* Sr2InBi4 [I4/mmm]: r²SCAN+rVV10 Sr 4d projected DOS at the Fermi level (states/eV per Sr atom) 0.20, In 5s projected DOS at the Fermi level (states/eV per In atom) 0.064, In 5p projected DOS at the Fermi level (states/eV per In atom) 0.15, Bi 6s projected DOS at the Fermi level (states/eV per Bi atom) 0.026, Bi 6p projected DOS at the Fermi level (states/eV per Bi atom) 0.45
* Sc2Co5GeB2 [P4/mbm]: r2SCAN Sc 3d projected DOS at the Fermi level (states/eV per Sc atom) 0.14, Co 3d projected DOS at the Fermi level (states/eV per Co atom) 0.34, Ge 4s projected DOS at the Fermi level (states/eV per Ge atom) 0.016, Ge 4p projected DOS at the Fermi level (states/eV per Ge atom) 0.12, B 2p projected DOS at the Fermi level (states/eV per B atom) 0.093
* Pd14PtZn [P4/mmm]: r2SCAN Pd 4d projected DOS at the Fermi level (states/eV per Pd atom) 1.18, Pt 5d projected DOS at the Fermi level (states/eV per Pt atom) 1.32, Zn 3d projected DOS at the Fermi level (states/eV per Zn atom) 0.010
* ordered ZrIn0.8Al0.2 [P4/mmm]: r2SCAN Zr 4d projected DOS at the Fermi level (states/eV per Zr atom) 0.90, In 5s projected DOS at the Fermi level (states/eV per In atom) 0.023, In 5p projected DOS at the Fermi level (states/eV per In atom) 0.17, Al 3p projected DOS at the Fermi level (states/eV per Al atom) 0.19
* Hf2ZrNiPd3As4 [Pm]: r2SCAN Hf 5d projected DOS at the Fermi level (states/eV per Hf atom) 0.11, Zr 4d projected DOS at the Fermi level (states/eV per Zr atom) 0.18, Ni 3d projected DOS at the Fermi level (states/eV per Ni atom) 0.14, Pd 4d projected DOS at the Fermi level (states/eV per Pd atom) 0.053, As 4s projected DOS at the Fermi level (states/eV per As atom) 0.003, As 4p projected DOS at the Fermi level (states/eV per As atom) 0.058
* Sr4Al5 [P63/mmc]: r2SCAN Sr 4d projected DOS at the Fermi level (states/eV per Sr atom) 0.58, Al 3p projected DOS at the Fermi level (states/eV per Al atom) 0.29
* YMg3Pd4 [P4/mmm]: r2SCAN Y 4d projected DOS at the Fermi level (states/eV per Y atom) 0.51, Pd 4d projected DOS at the Fermi level (states/eV per Pd atom) 0.13
* ScCr6GaGe5 [Pm]: r2SCAN Sc 3d projected DOS at the Fermi level (states/eV per Sc atom) 0.35, Cr 3d projected DOS at the Fermi level (states/eV per Cr atom) 0.41, Ga 4s projected DOS at the Fermi level (states/eV per Ga atom) 0.040, Ga 4p projected DOS at the Fermi level (states/eV per Ga atom) 0.18, Ge 4s projected DOS at the Fermi level (states/eV per Ge atom) 0.020, Ge 4p projected DOS at the Fermi level (states/eV per Ge atom) 0.12
* LiLaBi2 [P4/nmm]: r²SCAN+rVV10 La 5d projected DOS at the Fermi level (states/eV per La atom) 0.21, La 4f projected DOS at the Fermi level (states/eV per La atom) 0.081, Bi 6s projected DOS at the Fermi level (states/eV per Bi atom) 0.013, Bi 6p projected DOS at the Fermi level (states/eV per Bi atom) 0.46
* Ni2VSe3 [P21/m]: r²SCAN+rVV10 Ni 3d projected DOS at the Fermi level (states/eV per Ni atom) 0.74, V 3d projected DOS at the Fermi level (states/eV per V atom) 0.45, Se 4p projected DOS at the Fermi level (states/eV per Se atom) 0.31
* Ta5Tc4Os [P4/mmm]: r2SCAN Ta 5d projected DOS at the Fermi level (states/eV per Ta atom) 0.27, Tc 4d projected DOS at the Fermi level (states/eV per Tc atom) 0.18, Os 5d projected DOS at the Fermi level (states/eV per Os atom) 0.30
* Y6C2OSe3 [C2/m]: r2SCAN Y 4d projected DOS at the Fermi level (states/eV per Y atom) 0.56, C 2p projected DOS at the Fermi level (states/eV per C atom) 0.078, O 2p projected DOS at the Fermi level (states/eV per O atom) 0.047, Se 4p projected DOS at the Fermi level (states/eV per Se atom) 0.067
* YMg2Rh4Sn [R-3m]: r2SCAN Y 4d projected DOS at the Fermi level (states/eV per Y atom) 0.21, Rh 4d projected DOS at the Fermi level (states/eV per Rh atom) 0.24, Sn 5s projected DOS at the Fermi level (states/eV per Sn atom) 0.020, Sn 5p projected DOS at the Fermi level (states/eV per Sn atom) 0.28
* Y3Sc [Pmm2]: r2SCAN Y 4d projected DOS at the Fermi level (states/eV per Y atom) 0.78, Sc 3d projected DOS at the Fermi level (states/eV per Sc atom) 0.78
* SrMg7Zn5 [Imm2]: r2SCAN Sr 4d projected DOS at the Fermi level (states/eV per Sr atom) 0.92, Zn 3d projected DOS at the Fermi level (states/eV per Zn atom) 0.005
* Ba2Pd7Al12 [P-6]: r2SCAN Ba 5d projected DOS at the Fermi level (states/eV per Ba atom) 0.50, Pd 4d projected DOS at the Fermi level (states/eV per Pd atom) 0.19, Al 3p projected DOS at the Fermi level (states/eV per Al atom) 0.47
* Ti10CrBi4Sb [I422]: r2SCAN Ti 3d projected DOS at the Fermi level (states/eV per Ti atom) 1.07, Cr 3d projected DOS at the Fermi level (states/eV per Cr atom) 0.62, Bi 6s projected DOS at the Fermi level (states/eV per Bi atom) 0.007, Bi 6p projected DOS at the Fermi level (states/eV per Bi atom) 0.076, Sb 5s projected DOS at the Fermi level (states/eV per Sb atom) 0.010, Sb 5p projected DOS at the Fermi level (states/eV per Sb atom) 0.071
* Sr2Zn4InAl3 [P-4m2]: r2SCAN Sr 4d projected DOS at the Fermi level (states/eV per Sr atom) 0.50, Zn 3d projected DOS at the Fermi level (states/eV per Zn atom) 0.013, In 5s projected DOS at the Fermi level (states/eV per In atom) 0.053, In 5p projected DOS at the Fermi level (states/eV per In atom) 0.36, Al 3p projected DOS at the Fermi level (states/eV per Al atom) 0.51
* RhPt6Cu5 [Immm]: r2SCAN Rh 4d projected DOS at the Fermi level (states/eV per Rh atom) 2.32, Pt 5d projected DOS at the Fermi level (states/eV per Pt atom) 0.86, Cu 3d projected DOS at the Fermi level (states/eV per Cu atom) 0.34
* Mg3In4Sn [C2/m]: r2SCAN In 5s projected DOS at the Fermi level (states/eV per In atom) 0.13, In 5p projected DOS at the Fermi level (states/eV per In atom) 0.37, Sn 5s projected DOS at the Fermi level (states/eV per Sn atom) 0.070, Sn 5p projected DOS at the Fermi level (states/eV per Sn atom) 0.45
* Ca2Co5Si4 [Fmmm]: r2SCAN Ca 3d projected DOS at the Fermi level (states/eV per Ca atom) 0.23, Co 3d projected DOS at the Fermi level (states/eV per Co atom) 0.34, Si 3p projected DOS at the Fermi level (states/eV per Si atom) 0.20
* TiPd8Sb2 [C2/m]: r2SCAN Ti 3d projected DOS at the Fermi level (states/eV per Ti atom) 0.68, Pd 4d projected DOS at the Fermi level (states/eV per Pd atom) 0.19, Sb 5s projected DOS at the Fermi level (states/eV per Sb atom) 0.036, Sb 5p projected DOS at the Fermi level (states/eV per Sb atom) 0.37
* CaCoIn5 [P4/mmm]: r2SCAN Ca 3d projected DOS at the Fermi level (states/eV per Ca atom) 0.27, Co 3d projected DOS at the Fermi level (states/eV per Co atom) 0.78, In 5s projected DOS at the Fermi level (states/eV per In atom) 0.046, In 5p projected DOS at the Fermi level (states/eV per In atom) 0.21
* ScCuGa [P-6m2]: r2SCAN Sc 3d projected DOS at the Fermi level (states/eV per Sc atom) 0.76, Cu 3d projected DOS at the Fermi level (states/eV per Cu atom) 0.099, Ga 4s projected DOS at the Fermi level (states/eV per Ga atom) 0.016, Ga 4p projected DOS at the Fermi level (states/eV per Ga atom) 0.29
* La2RuZn16 [R3m]: r2SCAN La 5d projected DOS at the Fermi level (states/eV per La atom) 1.07, La 4f projected DOS at the Fermi level (states/eV per La atom) 0.10, Ru 4d projected DOS at the Fermi level (states/eV per Ru atom) 1.10, Zn 3d projected DOS at the Fermi level (states/eV per Zn atom) 0.010
* YCo4Sn4Ge2 [I-42m]: r2SCAN Y 4d projected DOS at the Fermi level (states/eV per Y atom) 0.38, Co 3d projected DOS at the Fermi level (states/eV per Co atom) 0.67, Sn 5s projected DOS at the Fermi level (states/eV per Sn atom) 0.028, Sn 5p projected DOS at the Fermi level (states/eV per Sn atom) 0.18, Ge 4s projected DOS at the Fermi level (states/eV per Ge atom) 0.029, Ge 4p projected DOS at the Fermi level (states/eV per Ge atom) 0.24
* Rh2MnIn [Fm-3m]: r2SCAN Rh 4d projected DOS at the Fermi level (states/eV per Rh atom) 0.44, Mn 3d projected DOS at the Fermi level (states/eV per Mn atom) 0.18, In 5s projected DOS at the Fermi level (states/eV per In atom) 0.032, In 5p projected DOS at the Fermi level (states/eV per In atom) 0.15
* TbAg2In [Fm-3m]: r2SCAN Tb 5d projected DOS at the Fermi level (states/eV per Tb atom) 0.71, Ag 4d projected DOS at the Fermi level (states/eV per Ag atom) 0.045, In 5s projected DOS at the Fermi level (states/eV per In atom) 0.018, In 5p projected DOS at the Fermi level (states/eV per In atom) 0.33
* Y2RuZn [P4/mmm]: r2SCAN Y 4d projected DOS at the Fermi level (states/eV per Y atom) 0.65, Ru 4d projected DOS at the Fermi level (states/eV per Ru atom) 0.54, Zn 3d projected DOS at the Fermi level (states/eV per Zn atom) 0.017
* Pd6AuZn5 [Immm]: r2SCAN Pd 4d projected DOS at the Fermi level (states/eV per Pd atom) 0.11, Au 5d projected DOS at the Fermi level (states/eV per Au atom) 0.075, Zn 3d projected DOS at the Fermi level (states/eV per Zn atom) 0.006
* HfZr2Bi [I-4]: r2SCAN Hf 5d projected DOS at the Fermi level (states/eV per Hf atom) 0.72, Zr 4d projected DOS at the Fermi level (states/eV per Zr atom) 0.61, Bi 6s projected DOS at the Fermi level (states/eV per Bi atom) 0.010, Bi 6p projected DOS at the Fermi level (states/eV per Bi atom) 0.075